Simulation summary

[MACE-MPA-0+D3(BJ) (machine-learned potential)] CaZn2TeO6 [R3]: elastic modulus C44 = 48.17 GPa, ν (Hill average) = 0.331, longitudinal wave speed cL in a polycrystal = 5.968 km s⁻¹, transverse acoustic velocity vT in polycrystalline form = 3.000 km s⁻¹, Debye temperature from elastic constants = 437.9 K
[SevenNet-l3i5 (machine-learned potential)] FeCo4Zn5 [P4/mmm] (remark: doubtful: it relaxed to a cell whose proportions differ from the given one's by over 8%): elastic modulus C44 = 88.50 GPa, ν (Hill average) = 0.339, longitudinal wave speed cL in a polycrystal = 5.069 km s⁻¹, transverse acoustic velocity vT in polycrystalline form = 2.502 km s⁻¹, Debye temperature from elastic constants = 361.9 K